First-principles data

With r2SCAN, we obtain for tetragonal Ba2Au3Al4Si (P-4m2) a states at the Fermi level of 0.52 per eV per atom. Calculations on tetragonal Cu2BeGeTe4 (I-4) with HSE06+SOC yield a undoped Seebeck coefficient (a, 300 K) of -147 μV/K, a undoped Seebeck coefficient (a, 600 K) of -93 μV/K, a undoped Seebeck coefficient (a, 900 K) of -47 μV/K, a undoped Seebeck coefficient (c, 300 K) of -148 μV/K, a undoped Seebeck coefficient (c, 600 K) of -49 μV/K and a undoped Seebeck coefficient (c, 900 K) of 6 μV/K. With r²SCAN+rVV10, we obtain for R-3m TlBiS2(10-14) on F-43m TbNiSb(110) a work of separation of 1.47 J/m² and a shortest distance across of 2.32 Å. With r2SCAN, we obtain for triclinic Na6AgF12 (P-1) a largest atomic moment of 0.48 μB. With LDA, we obtain for trigonal CoNi2Al3 (P-3m1) a volume of 11.3 Å³ per atom. With r2SCAN, we obtain for ScPt2Ga (I4/mmm) a calculated band gap of 0.00 eV. Calculations on TlSmTe2 (R-3m) with r²SCAN+rVV10 yield a volume of 35.1 Å³ per atom. With PBEsol, we obtain for a (1 0 0)-oriented surface of orthorhombic MoIrAl (Imma) (13.7 Å thick film) a surface energy of 1.97 J/m². Calculations on orthorhombic La3Mg2Pd3In (Amm2) with r2SCAN yield a resistivity times mean free path along worst axis of 35.6 ×10⁻¹⁶ Ω m². With r2SCAN, we obtain for Ba2Zn3Ga (Fmmm) a permittivity at 633 nm (ε1) of -7.6 and a permittivity at 633 nm (ε2) of 7.4. Calculations on substitutional W on the Al site (6-fold site) in δ-Pd2Al3 (1-in-18 replacement) with SevenNet-l3i5 (machine-learned potential) yield a substitution energy of 3.09 eV. Calculations on monoclinic Rb3Ca2UTe6 (C2/m) with r²SCAN+rVV10 yield a calculated least direct gap of 1.15 eV and a calculated band gap with spin-orbit coupling of 1.00 eV. With HSE06, we obtain for monoclinic Ba2VS4 (P21/m) a calculated band gap of 1.45 eV. With PET-OMat-S+D3(BJ) (machine-learned potential), we obtain for monoclinic In3AlSb4 (Pm) a lowest optical phonon at the zone centre (negative if imaginary) of 26.10 cm⁻¹. Calculations on AgMnV2O7 (C2) with r²SCAN+U yield an electrons per atom (filled shells, O 2p) of 4.8 and a band centre from the valence band top (filled shells, O 2p) of -3.74 eV. Calculations on monoclinic Na3Er2PuS6 (C2/m) with HSE06 (remark: 4f levels left out) yield a calculated band gap of 2.72 eV. With r2SCAN, we obtain for orthorhombic Ca2BiZnO5 (Cmc21) (remark: may be too low, without LO-TO splitting) a highest phonon frequency of 562 cm-1. Calculations on monoclinic In2Sn2S5 (C2/m) with r²SCAN+rVV10 yield an elastic constant (C11) of 34.6 GPa, an elastic constant (C12) of 28.4 GPa, an elastic constant (C13) of 20.8 GPa, an elastic constant (C22) of 72.7 GPa, an elastic constant (C23) of 39.7 GPa and an elastic constant (C33) of 93.5 GPa. With r2SCAN, we obtain for rhombohedral Sc8PTe3Se3 (R-3m) a wavelength (dip in reflectance) of 450 nm and a reflectance (dip in reflectance) of 25 %. With r²SCAN+rVV10, we obtain for monoclinic C8H10K2O10 (P21/c) an elastic constant (C11) of 28.0 GPa, an elastic constant (C12) of 16.7 GPa, an elastic constant (C13) of 14.6 GPa, an elastic constant (C22) of 67.2 GPa, an elastic constant (C23) of 36.2 GPa and an elastic constant (C33) of 70.9 GPa. Calculations on a (1 1 2)-oriented surface of tetragonal Zn2PI (I-42d) with r²SCAN+rVV10 yield a surface energy of 0.61 J/m². With r²SCAN+rVV10 shifted to the HSE06 gap, we obtain for Tl2OsI2Br4 (C2/m) a refractive index at long wavelengths of 2.58, an electronic permittivity of 6.68, a refractive index at 589 nm of 2.92, a birefringence at long wavelengths of 0.052, a birefringence at 589 nm of 0.353 and an onset of direct absorption at 1 per μm of 1.24 eV. With r2SCAN, we obtain for Sc4GaSbO (Cmcm) a mean Bader basin volume (Sc) of 12.4 Å³, a mean Bader basin volume (Ga) of 34.8 Å³, a mean Bader basin volume (Sb) of 38.5 Å³ and a mean Bader basin volume (O) of 12.1 Å³. With PBEsol, we obtain for cubic YbPdAu4 (F-43m) a lowest optical phonon at the zone centre (negative if imaginary) of 26.92 cm⁻¹. With r²SCAN+U, we obtain for rhombohedral ZnCr2GeO6 (R3) a volume of 9.8 Å³ per atom. Calculations on amorphous Si0.75Ti0.25O2 with r²SCAN with HSE06's shift (remark: a learned potential made the glass) yield a calculated Tauc gap of 4.955 eV and a refractive index at 633 nm of 1.623. With r2SCAN, we obtain for IrGa2Al (Cmcm) a bulk modulus of 130 GPa. Calculations on Ru deposited on BAs(110) with r²SCAN with HSE06 band edges (remark: this method failed a lab check: a barrier's change between two contacts on one III–V crystal; this method failed a lab check: a barrier's change between two nitrides or other such compounds on Si or Ge) yield an electron barrier of 1.26 eV and a hole barrier of 0.497 eV. With r²SCAN+U, we obtain for monoclinic Ca2ZnFeSi4O12 (C2) a bulk over shear modulus of 2.42, a longitudinal sound speed of 6.97 km/s, a transverse sound speed of 3.60 km/s, a mean sound speed of 4.03 km/s, a Debye temperature of 536 K and a minimum lattice thermal conductivity of 1.6 W/(m K). Calculations on orthorhombic Cs2KTiF6 (Immm) with r²SCAN+U yield a density of 4.11 g/cm³. With PET-OMat-S (machine-learned potential), we obtain for Ta5W (P-1) a volume of 17.9 Å³ per atom. With r²SCAN+U, we obtain for monoclinic Ba2YWO6 (C2/m) a Curie Weiss temperature of -94 K.